DFT results

MACE-MPA-0 (machine-learned potential) gives MgNi2Al [No. 123] (uniaxially strained by +2.25% along [110], zero transverse strain) a ΔE vs. the undeformed cell of 4.073 meV/atom and a σ_uniaxial (tensile > 0) of 4.351 GPa.
r2SCAN+D3(BJ) predicts that K2LaYO4 [No. 10] (+2.25% [010]/[001] shear strain) has a ΔE vs. the undeformed cell of 0.945 meV/atom and a shear stress component of 0.788 GPa.
r2SCAN predicts that ordered Si0.25Ge0.75 [No. 156] (ε_biax = -1.5% in the (0001) plane) has a ΔE vs. the undeformed cell of 6.880 meV/atom and a mean in-plane stress (negative in compression) of -3.043 GPa.
rigid-ion Morse (force field) predicts that LiMgFeO3 [No. 44] (uniaxially strained by +1.5% along [001], zero transverse strain) has a ΔE vs. the undeformed cell of 1.684 meV/atom and a σ_uniaxial (tensile > 0) of 4.042 GPa.
rVV10 predicts that SO3 [No. 14] (ε_biax = +1.5% in the (001) plane) has a ΔE vs. the undeformed cell of 0.860 meV/atom and a mean in-plane stress (negative in compression) of 0.666 GPa.
PBEsol predicts that GaAlB2N4 [No. 160] (ε_biax = +0.5% in the (0001) plane) has a ΔE vs. the undeformed cell of 0.653 meV/atom and a mean in-plane stress (negative in compression) of 2.730 GPa.
PET-OMat-S (machine-learned potential) gives TiCo [No. 221] (uniaxial strain ε = -1.2% along [111]) a ΔE vs. the undeformed cell of 1.089 meV/atom and a σ_uniaxial (tensile > 0) of -2.186 GPa.
vdW-DF3-opt2 gives NaGeSb [P63mc] (+2% biaxial strain in the (0001) plane) a ΔE vs. the undeformed cell of 4.551 meV/atom and a mean in-plane stress (negative in compression) of 1.305 GPa.
PBEsol predicts that ordered GaSe0.75S1.25 [No. 1] (ε_biax = +2.4% in the (001) plane) has a ΔE vs. the undeformed cell of 4.077 meV/atom and a mean in-plane stress (negative in compression) of 1.192 GPa.
PBEsol predicts that CoPtNi2Si4 [No. 6] (uniaxial strain ε = -2% along [100]) (remark: doubtful) has a ΔE vs. the undeformed cell of 3.448 meV/atom.
PBEsol gives CsLaS2 [R-3m] (+1.6% biaxial strain in the (11-20) plane) a ΔE vs. the undeformed cell of 3.767 meV/atom and a mean in-plane stress (negative in compression) of 1.217 GPa.
r2SCAN predicts that Na2CaHfTe4 [No. 10] (ε_biax = +1% in the (010) plane) has a ΔE vs. the undeformed cell of 1.213 meV/atom and a mean in-plane stress (negative in compression) of 0.624 GPa.
PET-OMat-S (machine-learned potential) gives LiMgCu12Al2 [No. 44] (ε_biax = +1.6% in the (010) plane) a ΔE vs. the undeformed cell of 4.164 meV/atom and a mean in-plane stress (negative in compression) of 3.260 GPa.
CHGNet 0.3.0 (machine-learned potential) predicts that Ti2ZnN [P63/mmc] (+1% biaxial strain in the (0001) plane) has a ΔE vs. the undeformed cell of 1.514 meV/atom and a mean in-plane stress (negative in compression) of 1.893 GPa.
SevenNet-0 (machine-learned potential) gives Al2Ga3N3As2 [C2] (-1.5% biaxial strain in the (001) plane) a ΔE vs. the undeformed cell of 2.281 meV/atom and a mean in-plane stress (negative in compression) of -1.580 GPa.
rVV10 gives SrCdAsI [No. 166] (ε_biax = +2% in the (0001) plane) a ΔE vs. the undeformed cell of 5.044 meV/atom and a mean in-plane stress (negative in compression) of 1.179 GPa.
PET-OMat-S (machine-learned potential) predicts that MgHgZn2Se4 [No. 115] (under biaxial strain of -4.5% in the (001) plane, other dimensions fixed) has a ΔE vs. the undeformed cell of 38.73 meV/atom and a mean in-plane stress (negative in compression) of -5.825 GPa.
PET-OMAD-S (machine-learned potential) gives orthorhombic-I HfO2 [No. 61] (+1.5% [001]/[010] shear strain) a ΔE vs. the undeformed cell of 1.031 meV/atom and a shear stress component of 2.014 GPa.
r2SCAN gives Ca3As2P [P-62m] (+1.5% uniaxial strain along [0001]) a ΔE vs. the undeformed cell of 1.726 meV/atom and a σ_uniaxial (tensile > 0) of 1.440 GPa.
r2SCAN gives TaMnCoAl [F-43m] (+1.6% biaxial strain in the (110) plane) a ΔE vs. the undeformed cell of 9.229 meV/atom and a mean in-plane stress (negative in compression) of 6.984 GPa.
r2SCAN predicts that chalcopyrite CdGeAs2 (+2.4% [001]/[110] shear strain) has a ΔE vs. the undeformed cell of 1.919 meV/atom and a shear stress component of 1.013 GPa.
r2SCAN predicts that zinc-blende CdSe [No. 216] (uniaxial strain ε = -1% along [110]) has a ΔE vs. the undeformed cell of 0.452 meV/atom and a σ_uniaxial (tensile > 0) of -0.440 GPa.
PET-OMat-S (machine-learned potential) gives Fe7Ni2 [No. 164] (under biaxial strain of +3.6% in the (0001) plane, other dimensions fixed) a ΔE vs. the undeformed cell of 34.30 meV/atom and a mean in-plane stress (negative in compression) of 12.44 GPa.
SCAN predicts that Sn5Pb3Si2 [Imm2] (-4.5% biaxial strain in the (010) plane) (remark: doubtful) has a ΔE vs. the undeformed cell of 33.11 meV/atom.
r2SCAN predicts that foordite (SnNb2O6) (ε_biax = -1.5% in the (001) plane) has a ΔE vs. the undeformed cell of 4.289 meV/atom and a mean in-plane stress (negative in compression) of -3.564 GPa.
SCAN+rVV10 predicts that LaPtSi [No. 109] (ε_biax = -1.5% in the (001) plane) (remark: doubtful) has a ΔE vs. the undeformed cell of 5.444 meV/atom.
PBEsol predicts that rock-salt PbTe [Fm-3m] (+2.25% uniaxial strain along [110], other dimensions held) has a ΔE vs. the undeformed cell of 4.032 meV/atom and a σ_uniaxial (tensile > 0) of 1.679 GPa.
WC predicts that RbBrF6 [No. 166] (ε_biax = -1.5% in the (10-10) plane) has a ΔE vs. the undeformed cell of 0.851 meV/atom and a mean in-plane stress (negative in compression) of -0.533 GPa.
PET-OMAD-S (machine-learned potential) predicts that phi-AgIn2 [I4/mcm] (-4.5% biaxial strain in the (110) plane, other dimensions held) has a ΔE vs. the undeformed cell of 45.39 meV/atom and a mean in-plane stress (negative in compression) of -8.653 GPa.
r2SCAN gives Ba2SeH2 [No. 139] (ε_biax = -0.5% in the (100) plane) a ΔE vs. the undeformed cell of 0.324 meV/atom and a mean in-plane stress (negative in compression) of -0.428 GPa.
MEAM (force field) gives MnFe3 [Pmma] (+1.5% uniaxial strain along [100]) a ΔE vs. the undeformed cell of 1.688 meV/atom and a σ_uniaxial (tensile > 0) of 3.038 GPa.
rVV10 gives AuPS2 [Cm] (+2.4% uniaxial strain along [001], other dimensions held) a ΔE vs. the undeformed cell of 2.664 meV/atom and a σ_uniaxial (tensile > 0) of 1.549 GPa.